{"formula": "monoclinic Bi3InSn2Se8", "sg": "No. 12", "case": "zirconium dopant on an indium site (ZrIn)", "xc": "r2SCAN+rVV10 with HSE06 band edges", "(0/+1) thermodynamic transition level above the valence band edge [eV]": 0.65, "(0/+1) thermodynamic transition level below the conduction band edge [eV]": 0.00}
{"formula": "SrMg2Sb2", "sg": "P-3m1", "case": "Mg vacancy", "xc": "r2SCAN+rVV10 with HSE06 band edges", "(-1/0) thermodynamic transition level above the valence band edge [eV]": 0.04, "(-1/0) thermodynamic transition level below the conduction band edge [eV]": 1.47, "(-2/-1) thermodynamic transition level above the valence band edge [eV]": 0.14, "(-2/-1) thermodynamic transition level below the conduction band edge [eV]": 1.36}
{"formula": "La4Si2O7Se3", "sg": "I41/amd", "case": "F on Se's site, site 4a at 0 0.75 0.12", "xc": "r2SCAN with HSE06 band edges", "(0/+1) thermodynamic transition level above the valence band edge [eV]": 3.23, "(0/+1) thermodynamic transition level below the conduction band edge [eV]": 0.10}
{"formula": "a-La0.1818Si0.1818O0.6364", "case": "calcium dopant on a lanthanum site (CaLa), site-to-site average", "xc": "HSE06", "remark": "this method failed its lab check; a learned potential made the glass; the carrier often lies away from the defect", "(-1/0) thermodynamic transition level above the valence band edge [eV]": 1.17, "(-1/0) thermodynamic transition level below the conduction band edge [eV]": 4.67}
{"formula": "sinoite (Si2N2O)", "case": "hydrogen-fluorine pair (H_i–F_O)", "xc": "r2SCAN", "remark": "the host may rearrange around F_O–H_i(0)", "(0/+2) thermodynamic transition level above the valence band edge [eV]": 1.23, "(-2/0) thermodynamic transition level above the valence band edge [eV]": 4.50}
{"formula": "monoclinic Sr3CaHf4O12", "sg": "No. 6", "case": "fluorine dopant on an oxygen site (FO), site 1b, x/a = 0.07, y/b = 0.5, z/c = 0.51", "xc": "HSE06", "(0/+1) thermodynamic transition level above the valence band edge [eV]": 5.90, "(0/+1) thermodynamic transition level below the conduction band edge [eV]": 0.01}
{"formula": "orthorhombic LaYTe3", "sg": "No. 63", "case": "hydrogen interstitial (H_i)", "xc": "r2SCAN+rVV10 with HSE06 band edges", "(-1/+1) thermodynamic transition level above the valence band edge [eV]": 0.27, "(-1/+1) thermodynamic transition level below the conduction band edge [eV]": 0.29}
{"formula": "HgCdO2", "sg": "R-3m", "case": "In on Cd's site", "xc": "r2SCAN with HSE06 band edges", "(0/+1) thermodynamic transition level above the valence band edge [eV]": 1.85, "(0/+1) thermodynamic transition level below the conduction band edge [eV]": 0.06}
{"formula": "2H-CuInO2", "case": "vacant indium site (VIn)", "xc": "HSE06", "(-3/-2) thermodynamic transition level above the valence band edge [eV]": 1.20, "(-3/-2) thermodynamic transition level below the conduction band edge [eV]": 0.48}
{"formula": "orthorhombic SnGeO4", "sg": "No. 65", "case": "vacant oxygen site (VO), site multiplicity 4, Wyckoff letter i, coordinates 0, 0.32, 0", "xc": "DD-RSH-CAM", "remark": "further charges may be stable", "(0/+2) thermodynamic transition level above the valence band edge [eV]": 3.84, "(0/+2) thermodynamic transition level below the conduction band edge [eV]": 0.43}
{"formula": "monoclinic NaCa2IO6", "sg": "No. 14", "case": "hydrogen interstitial (H_i)", "xc": "HSE06", "(-1/+1) thermodynamic transition level above the valence band edge [eV]": 3.47, "(-1/+1) thermodynamic transition level below the conduction band edge [eV]": 1.42}
{"formula": "orthorhombic PNF2", "sg": "No. 36", "case": "interstitial fluorine (F_i)", "xc": "HSE06", "(0/+1) thermodynamic transition level above the valence band edge [eV]": 1.40, "(0/+1) thermodynamic transition level below the conduction band edge [eV]": 6.26, "(-1/0) thermodynamic transition level above the valence band edge [eV]": 2.15, "(-1/0) thermodynamic transition level below the conduction band edge [eV]": 5.51}
{"formula": "rhombohedral Ba2NH", "sg": "No. 166", "case": "yttrium dopant on a barium site (YBa)", "xc": "HSE06", "remark": "further charges may be stable", "(0/+1) thermodynamic transition level above the valence band edge [eV]": 1.98, "(0/+1) thermodynamic transition level below the conduction band edge [eV]": 0.00}
{"formula": "monoclinic BiInS3", "sg": "No. 11", "case": "nitrogen dopant on a sulfur site (NS), 2e Wyckoff site, (x, y, z) = (0.75, 0.25, 0.48)", "xc": "HSE06", "(-1/+3) thermodynamic transition level above the valence band edge [eV]": 0.59, "(-1/+3) thermodynamic transition level below the conduction band edge [eV]": 1.38}
{"formula": "monoclinic BaSn2O3", "sg": "No. 15", "case": "fluorine dopant on an oxygen site (FO), 4e Wyckoff site, (x, y, z) = (0, 0.63, 0.25)", "xc": "HSE06", "(-1/+1) thermodynamic transition level above the valence band edge [eV]": 1.33, "(-1/+1) thermodynamic transition level below the conduction band edge [eV]": 0.39}
{"formula": "Ta2O5", "sg": "Cm", "case": "Nb on Ta's site, site 2a at 0.48 0 0.45", "xc": "HSE06", "(-1/0) thermodynamic transition level above the valence band edge [eV]": 4.19, "(-1/0) thermodynamic transition level below the conduction band edge [eV]": 0.44}
{"formula": "a-In0.1429Ga0.1429Zn0.1429O0.5714", "case": "iron dopant on an indium site (FeIn), site-to-site average", "xc": "r2SCAN", "remark": "the same calculation in HSE06 failed its lab check; a learned potential made the glass", "(0/+1) thermodynamic transition level above the valence band edge [eV]": 0.51, "(-1/0) thermodynamic transition level above the valence band edge [eV]": 2.29}
{"formula": "β-Ga2O3", "sg": "C2/m", "case": "Hf on Ga's site next to S on O's site", "xc": "PBE0", "(+1/+3) thermodynamic transition level above the valence band edge [eV]": 1.68}
{"formula": "delafossite AgInO2", "sg": "R-3m", "case": "Cl on O's site", "xc": "HSE06", "remark": "further charges may be stable", "(0/+1) thermodynamic transition level above the valence band edge [eV]": 1.56, "(0/+1) thermodynamic transition level below the conduction band edge [eV]": 0.06}
{"formula": "ZnBeGe2N4", "sg": "I-4", "case": "Be vacancy", "xc": "r2SCAN with HSE06 band edges", "remark": "further charges may be stable", "(-2/-1) thermodynamic transition level above the valence band edge [eV]": 1.71, "(-2/-1) thermodynamic transition level below the conduction band edge [eV]": 2.12}
{"formula": "BaLa2ZnO5", "sg": "I4/mcm", "case": "F on O's site, site 4c at 0 0 0", "xc": "r2SCAN with HSE06 band edges", "(0/+1) thermodynamic transition level above the valence band edge [eV]": 4.64, "(0/+1) thermodynamic transition level below the conduction band edge [eV]": 0.01}
{"formula": "SrMgP3O2N5", "sg": "P21/c", "case": "O on N's site, site 4e at 0.32 0.02 0.7", "xc": "r2SCAN with HSE06 band edges", "(-1/+1) thermodynamic transition level above the valence band edge [eV]": 3.23, "(-1/+1) thermodynamic transition level below the conduction band edge [eV]": 2.39}
{"formula": "GaN", "case": "fluorine-fluorine pair (F_i–F_i)", "xc": "r2SCAN", "remark": "the host may rearrange around F_i–F_i(+1)", "(-1/+1) thermodynamic transition level above the valence band edge [eV]": 1.06}
{"formula": "stibnite-type BiSbSe3", "case": "vacant bismuth site (VBi)", "xc": "HSE06", "remark": "further charges may be stable", "(-3/+1) thermodynamic transition level above the valence band edge [eV]": 0.78, "(-3/+1) thermodynamic transition level below the conduction band edge [eV]": 0.56}
{"formula": "w-BN", "sg": "P63mc", "case": "N on B's site", "xc": "r2SCAN with HSE06 band edges", "(-2/-1) thermodynamic transition level above the valence band edge [eV]": 5.10, "(-2/-1) thermodynamic transition level below the conduction band edge [eV]": 1.43}
{"formula": "cubic SrTiO3", "case": "lithium dopant on a strontium site (LiSr)", "xc": "DD-RSH-CAM", "remark": "The perfect crystal gains by a distortion that a defect or a carrier set off in another calculation, so it is probably unstable at 0 K, and these numbers are for the undistorted form", "(-1/+1) thermodynamic transition level above the valence band edge [eV]": 1.13, "(-1/+1) thermodynamic transition level below the conduction band edge [eV]": 3.13}
{"formula": "triclinic Na4PbO4", "sg": "No. 2", "case": "aluminum dopant on a lead site (AlPb)", "xc": "HSE06", "(-1/0) thermodynamic transition level above the valence band edge [eV]": 1.63, "(-1/0) thermodynamic transition level below the conduction band edge [eV]": 1.19}
{"formula": "rhombohedral MgCdO2", "sg": "No. 166", "case": "manganese dopant on a magnesium site (MnMg)", "xc": "r2SCAN with HSE06 band edges", "(+1/+2) thermodynamic transition level above the valence band edge [eV]": 2.10, "(+1/+2) thermodynamic transition level below the conduction band edge [eV]": 0.84, "(0/+1) thermodynamic transition level above the valence band edge [eV]": 2.53, "(0/+1) thermodynamic transition level below the conduction band edge [eV]": 0.40}
{"formula": "Rb2NaAl6F21", "sg": "C2", "case": "V on Al's site, site 4c at 0.19 0.22 0.31", "xc": "HSE06", "remark": "By its imaginary polar vibration the perfect crystal would distort at 0 K, and these numbers are for the undistorted form", "(+1/+2) thermodynamic transition level above the valence band edge [eV]": 0.49, "(+1/+2) thermodynamic transition level below the conduction band edge [eV]": 9.08, "(0/+1) thermodynamic transition level above the valence band edge [eV]": 3.21, "(0/+1) thermodynamic transition level below the conduction band edge [eV]": 6.35, "(-1/0) thermodynamic transition level above the valence band edge [eV]": 6.75, "(-1/0) thermodynamic transition level below the conduction band edge [eV]": 2.81}
{"formula": "orthorhombic BeSnAsP", "sg": "No. 24", "case": "aluminum dopant on a tin site (AlSn)", "xc": "r2SCAN with HSE06 band edges", "(-1/0) thermodynamic transition level above the valence band edge [eV]": 0.03, "(-1/0) thermodynamic transition level below the conduction band edge [eV]": 1.35}
{"formula": "KZn4P3", "sg": "R-3m", "case": "C on P's site, site 3b at 0 0 0.5", "xc": "r2SCAN with HSE06 band edges", "(-1/0) thermodynamic transition level above the valence band edge [eV]": 0.01, "(-1/0) thermodynamic transition level below the conduction band edge [eV]": 1.19}
{"formula": "monoclinic V2Te2O9", "sg": "No. 14", "case": "interstitial tellurium (Te_i)", "xc": "HSE06", "(+3/+4) thermodynamic transition level above the valence band edge [eV]": 1.59, "(+3/+4) thermodynamic transition level below the conduction band edge [eV]": 1.64}